DFT results

We ran r2SCAN+rVV10 on Al$_{3}$SbP$_{2}$ in P-42$_{1}$m, no. 113 and found that its cell volume V (Z = 4) is 551.3 Å³ and its volume per atom is 22.97 Å³.
We ran vdW-DF-cx on zinc-blende Sn$_{0.5}$Ge$_{0.5}$ and found that its cell volume V is 236.9 Å³ and its number of atoms in the cell is 8.
We ran r2SCAN0 on ScPS in P4/nmm, no. 129 and found that its cell volume V is 99.17 Å³ and its number of formula units Z is 2.
We ran r2SCAN+rVV10 on Li$_{3}$Y$_{5}$Te$_{8}$ in R-3m, no. 166 and found that its cell volume V (hexagonal axes, 48 atoms) is 1359 Å³.
We ran HSE06+D3 on lead chloride in P-3m1, no. 164 and found that its cell volume V is 90.72 Å³ and its number of atoms in the cell is 3.
We ran vdW-DF-cx on Pb$_{2}$Bi$_{2}$Se$_{5}$ in P-3m1, no. 164 and found that its cell volume V is 256.1 Å³ and its number of formula units Z is 1.
We ran RPBE on Ti2PtCu in P4/mmm and found that its cell volume V is 62.56 Å³ and its number of atoms in the cell is 4.
We ran GAM on Na2GeN2 in I4/mmm and found that its cell volume V (Z = 2) is 175.0 Å³ and its volume per atom is 17.50 Å³.